## rubidium ozonide (RbO<sub>3</sub>) [P2<sub>1</sub>]
r²SCAN results
volume: 18 Å³/atom

## Cu6CoF12 [P-1]
r2SCAN+U results
volume: 12 Å³/atom